DFT results

crystal, space group, functional, result
Ga3Al5PAs7, R3m, PET-OMat-S (machine-learned potential), volume of the conventional unit cell (hexagonal axes) 1117 Å³; number of atoms in the cell 48
dihafnium nitride, I4_1/amd, GGA-PBEsol, volume of the conventional unit cell 182.3 Å³; number of formula units Z 4
La1 Zn1, Pmma, r²SCAN, volume of the conventional unit cell 104.1 Å³; number of formula units Z 2
LiBaBO3, P21/c, r²SCAN, volume of the conventional unit cell 302.4 Å³; number of formula units Z 4
terbium disulfide, P2_1/c, GGA-PBEsol, volume of the conventional unit cell 233.5 Å³; number of formula units Z 4
γ-molybdenum monocarbide, P-6m2, SevenNet-0 (machine-learned potential), volume of the conventional unit cell 21.04 Å³; number of atoms in the cell 2; volume per atom 10.52 Å³
C3 N2 Zr5, R-3m, r²SCAN, "volume of the conventional unit cell (hexagonal axes, Z = 3) 380.7 Å³"
zinc-blende aluminium arsenide, -, PBE+D3(BJ), volume of the conventional unit cell 182.3 Å³; number of atoms in the cell 8